Computed values

AlLu3 in No. 221 / PBEsol / density of states within about 0.2 eV of the Fermi level: 0.886 states/eV per atom / mean Fermi velocity: 3.862 10⁵ m/s / shear modulus (Hill average): 43.60 GPa / Young's modulus (Hill average): 105.2 GPa / elastic constant C11: 106.3 GPa / elastic constant C12: 36.69 GPa
RuTi3 in No. 71, -1% biaxial strain parallel to (001) / r2SCAN / density of states within about 0.2 eV of the Fermi level: 1.006 states/eV per atom / mean Fermi velocity: 2.752 10⁵ m/s / energy relative to the unstrained cell: 2.946 meV/atom / mean in-plane stress, positive in tension: -3.093 GPa
AgV3 in No. 221, at p = 5 GPa / PBEsol+SOC / density of states within about 0.2 eV of the Fermi level: 1.640 states/eV per atom / mean Fermi velocity: 2.411 10⁵ m/s
InIr2Ti in No. 139 / HSE06 / density of states within about 0.2 eV of the Fermi level: 0.217 states/eV per atom / mean Fermi velocity: 8.778 10⁵ m/s
Hf2CSb in No. 194 / TPSS / density of states within about 0.2 eV of the Fermi level: 0.456 states/eV per atom
Ag8Y3, (001) slab, parent-cubic {210} orientation, thickness of about 11 Å, with replacement of the outermost silver by copper / r2SCAN / density of states within about 0.2 eV of the Fermi level: 0.555 states/eV per atom
Pd2PtSc in No. 123, at p = 15 GPa / HISS / density of states within about 0.2 eV of the Fermi level: 0.387 states/eV per atom / mean Fermi velocity: 6.077 10⁵ m/s
MnFePdNi5 in Amm2 / HSEsol / density of states within about 0.2 eV of the Fermi level: 0.167 states/eV per atom / spin polarisation near the Fermi level: 20.09 % / largest spin moment on one atom: 3.959 μB
PdHfGe in No. 186 / PBEsol / density of states within about 0.2 eV of the Fermi level: 0.265 states/eV per atom / shear modulus (Hill average): 65.40 GPa / Young's modulus (Hill average): 171.6 GPa / elastic constant C11: 259.4 GPa / elastic constant C12: 147.1 GPa / elastic constant C13: 94.43 GPa
Ga3LiCa in No. 119 / LDA / density of states within about 0.2 eV of the Fermi level: 0.356 states/eV per atom
Sn4MgS5 in R-3m / HSE06 / density of states within about 0.2 eV of the Fermi level: 0.017 states/eV per atom
Ni2CeP2 in No. 139, +1.6% biaxial strain parallel to (100) / LDA (remark: doubtful: the average over energy may be far from the value at the Fermi level itself, and can even change the other way) / density of states within about 0.2 eV of the Fermi level: 1.289 states/eV per atom